DFT results

crystal  symmetry  system  theory  remark  result
CoPSe  Pbca  substitutional N impurity at the Se site (N_Se)  r2SCAN with HSE06 band edges  further charges may be stable  zero phonon line (electron capture at charge 0) 0.89 eV; relaxation energy (electron capture at charge 0) 0.23 eV; mean phonon energy (electron capture at charge 0) 34 meV; lower bound on the Huang Rhys factor (electron capture at charge 0) 6.8; classical barrier to nonradiative capture (electron capture at charge 0) 0.48 eV; emission peak if radiative (electron capture at charge 0) 0.66 eV
CaAcAgTe3  P21/m  H in an interstitial position (H_i)  r2SCAN+rVV10 with HSE06 band edges  further charges may be stable  zero phonon line (hole capture at charge -1) 0.86 eV; relaxation energy (hole capture at charge -1) 0.51 eV; mean phonon energy (hole capture at charge -1) 31 meV; classical barrier to nonradiative capture (hole capture at charge -1) 0.06 eV
rock-salt BaSe  Fm-3m  Ba vacancy  r2SCAN+rVV10 with HSE06 band edges  -  zero phonon line (electron capture at charge -1) 1.88 eV; relaxation energy (electron capture at charge -1) 0.35 eV; mean phonon energy (electron capture at charge -1) 15 meV; lower bound on the Huang Rhys factor (electron capture at charge -1) 23.1; classical barrier to nonradiative capture (electron capture at charge -1) 1.67 eV; emission peak if radiative (electron capture at charge -1) 1.53 eV
rhombohedral LiNbO3  R3c  substitutional Cr impurity at the Li site (Cr_Li)  HSE06 hybrid DFT  further charges may be stable  zero phonon line (electron capture at charge +3) 3.58 eV; relaxation energy (electron capture at charge +3) 1.16 eV; mean phonon energy (electron capture at charge +3) 80 meV; lower bound on the Huang Rhys factor (electron capture at charge +3) 14.5; classical barrier to nonradiative capture (electron capture at charge +3) 1.26 eV; emission peak if radiative (electron capture at charge +3) 2.42 eV